r2SCAN gives Sr3Mn2Sn7 in Cmmm a density of states at the Fermi level of 0.36 per eV per atom. r2SCAN predicts that monoclinic As3BrO6Pb2 in #11 (at T = 300 K) has a phonon frequency below which 50% of the heat is carried for a grain size of 100 nm of 69 cm-1 and a phonon frequency below which 90% of the heat is carried for a grain size of 100 nm of 486 cm-1. r2SCAN gives rhombohedral CrHf3S6 in #148 a NN Hf–S separation of 2.53 angstrom and a NN Cr–S separation of 2.54 angstrom. r2SCAN predicts that Ag dissolved in Cu at 700 K has a GB segregation free energy of -0.359 eV, a GB segregation energy at the energetically preferred site of -0.613 eV and a ΔV per solute atom of 6.21 Å3. HSE06 + spin-orbit coupling gives hole transport in monoclinic O3SbY3 in #12 a Seebeck coefficient (1e+18 cm⁻³ doping, 900 K) of 550 μV K⁻¹, a Seebeck coefficient (1e+19 cm⁻³ doping, 900 K) of 448 μV K⁻¹, a Seebeck coefficient (1e+20 cm⁻³ doping, 900 K) of 254 μV K⁻¹ and a Seebeck coefficient (1e+21 cm⁻³ doping, 900 K) of 76 μV K⁻¹. HSE06+D3 gives monoclinic Br2S2Zr in #12 (+1% isotropic strain within the (001) plane) (remark: without LO-TO splitting) a highest optical phonon frequency at Γ of 575 cm-1. HSE06+BSE predicts that cyclohexasulfur (S) has an E_b^exc of the direct-exciton ground state of 1.067 eV and a lowest optically allowed excitonic transition energy of 3.068 eV. r2SCAN predicts that a pair made of a Zr dopant on an Al site and a Si dopant on an Al site (Zr_Al–Si_Al) in 2H-AlN (remark: the host may rearrange around Si_Al–Zr_Al(-1); the host may rearrange around Si_Al–Zr_Al(-2)) has a double acceptor level (2-/1-) above E_v of 4.79 eV. HSE06 predicts that monoclinic IrO8S2 in #12 has a calculated lowest direct bandgap of 1.53 eV. PBEsol predicts that cubic Sb4SnY3 in #221 has a density of states within about 0.4 eV of the Fermi energy of 0.349 states/eV per atom and a maximum zone-centre phonon frequency ω_max of the modelled cell of 171.9 cm-1. optB88-vdW gives orthorhombic B3In2N7Sb2 in #44 (remark: doubtful: it includes the strain energy of another functional's geometry) a formation enthalpy of 0.02 eV atom⁻¹. r2SCAN gives monoclinic Ga6O14Sr5 in #14 (at T = 600 K) a 50% thermal conductivity accumulation frequency of 46 cm-1 and a 90% thermal conductivity accumulation frequency of 321 cm-1. r2SCAN gives orthorhombic GaIn2Pd8 in #71 an absolute value of the nuclear quadrupole coupling constant of gallium of 23.8 MHz and a max. NQR freq. (Ga) of 12.2 MHz. r2SCAN predicts that tetragonal IrRh2Zr in #123 has an electronic density of states N(E_F) with SO coupling of 0.74 per eV per atom and a cohesive energy per atom with spin-orbit coupling (SOC) of 6.38 eV atom⁻¹. r2SCAN gives cubic AgSe8V4 in #216 a formation enthalpy of -0.78 eV atom⁻¹. r2SCAN+rVV10 predicts that La2MgIn3 in Fmmm has a density of 6.42 g/cm3, a signed distance to the hull of all other phases (positive above) of 18 meV per atom, a cohesive energy (E_coh) of 3.63 eV atom⁻¹ and an electronic density of states at the Fermi level N(E_F) of 0.60 per eV per atom. r2SCAN gives Ni2Cu3 in R-3m a magnetic moment per atom of 0.14 μB per atom. r2SCAN gives orthorhombic Co2Ga2Ni in #63 an average volume per atom of 11.7 Å³/atom. r2SCAN+rVV10 gives rhombohedral Cl2INa in #166 an average volume per atom of 30.8 Å³/atom. r2SCAN with HSE06 band edges gives the 4H-SiC(000-1)/ZrPd3 interface (remark: this method failed its lab check) a φ_Bn of 1.27 eV and a φ_Bp of 1.86 eV. r2SCAN gives rhombohedral F6LiPt in #148 a ⟨V_Bader⟩(Li) of 3.0 Å3, a ⟨V_Bader⟩(Pt) of 11.1 Å3 and a ⟨V_Bader⟩(F) of 13.7 Å3. r2SCAN+U predicts that tetragonal Ba2MnO6Ta in #139 has a F_vib(50 K) of 56 meV per atom, a F_vib(100 K) of 54 meV per atom, a F_vib(200 K) of 43 meV per atom, a F_vib(298 K) of 23 meV per atom, a F_vib(600 K) of -75 meV per atom and a F_vib(1000 K) of -262 meV per atom. r2SCAN predicts that MnCoGe in P63mc has a density of 8.03 g/cm3, a signed distance to the hull of all other phases (positive above) of 67 meV per atom, a cohesive energy (E_coh) of 4.11 eV atom⁻¹ and an electronic density of states at the Fermi level N(E_F) of 0.34 per eV per atom. r2SCAN+U predicts that HfTaVO6 in P42nm (remark: without LO-TO splitting) has a highest optical phonon frequency at Γ of 838 cm-1.